crystal, symmetry, theory, remark, result
monoclinic ordered MgSiP₁.₅As₀.₅, No. 5, PET-OMat-S (machine-learned potential), -, Voigt–Reuss–Hill shear modulus 31.79 GPa; modulus of elasticity (Hill average) 82.37 GPa; VRH Poisson's ratio 0.296; longitudinal sound velocity v_l (polycrystalline) 6.508 km/s; polycrystalline shear wave velocity 3.505 km/s; θ_D from elastic constants 416.6 K
hexagonal manganese selenide (MnSe), No. 194, r²SCAN, not the ground state; doubtful: it relaxed to a cell whose proportions differ from the given one's by over 8%, Voigt–Reuss–Hill shear modulus 29.61 GPa; modulus of elasticity (Hill average) 78.31 GPa; single-crystal elastic constant C11 115.6 GPa; single-crystal elastic constant C12 55.86 GPa; single-crystal elastic constant C13 45.15 GPa; single-crystal elastic constant C33 137.7 GPa
triclinic Al1 Au1 Ga1 Mg4 Pt3, No. 1, PET-OMat-S (machine-learned potential), -, Voigt–Reuss–Hill shear modulus 33.52 GPa; modulus of elasticity (Hill average) 89.66 GPa; Γ-point frequency of the computational cell's topmost phonon branch 388.8 cm-1; mixing enthalpy with respect to C2 Mg₄Pt₃AuGa₂ and C2 Mg₄Pt₃AuAl₂ -0.871 meV atom⁻¹; VRH Poisson's ratio 0.338; longitudinal sound velocity v_l (polycrystalline) 3.910 km/s
ullmannite-type IrBiTe, -, PET-OMAD-S (machine-learned potential), -, Voigt–Reuss–Hill shear modulus 64.54 GPa; modulus of elasticity (Hill average) 163.0 GPa; single-crystal elastic constant C11 215.0 GPa; single-crystal elastic constant C12 64.54 GPa; single-crystal elastic constant C44 58.26 GPa; VRH Poisson's ratio 0.263
Bi4Se3, C2/m, GGA-PBEsol, -, Voigt–Reuss–Hill shear modulus 13.31 GPa; modulus of elasticity (Hill average) 35.09 GPa; VRH Poisson's ratio 0.319; longitudinal sound velocity v_l (polycrystalline) 2.436 km/s; polycrystalline shear wave velocity 1.256 km/s; θ_D from elastic constants 134.5 K
rhombohedral ordered In₀.₂₅Al₀.₇₅As₀.₂₅Sb₀.₇₅, No. 160, GGA-PBEsol, -, Voigt–Reuss–Hill shear modulus 27.15 GPa; modulus of elasticity (Hill average) 69.60 GPa; single-crystal elastic constant C11 92.54 GPa; single-crystal elastic constant C12 35.29 GPa; single-crystal elastic constant C13 29.83 GPa; single-crystal elastic constant C33 104.2 GPa
Bi2Sb2Te3, R-3m, r2SCAN+rVV10, -, Voigt–Reuss–Hill shear modulus 20.00 GPa; modulus of elasticity (Hill average) 50.55 GPa; single-crystal elastic constant C11 76.13 GPa; single-crystal elastic constant C12 24.42 GPa; single-crystal elastic constant C13 25.17 GPa; single-crystal elastic constant C33 37.83 GPa
NaBe4Sb3, R-3m, PET-OMat-S (machine-learned potential), -, Voigt–Reuss–Hill shear modulus 16.33 GPa; modulus of elasticity (Hill average) 43.18 GPa; single-crystal elastic constant C11 79.39 GPa; single-crystal elastic constant C12 17.71 GPa; single-crystal elastic constant C13 28.15 GPa; single-crystal elastic constant C33 58.25 GPa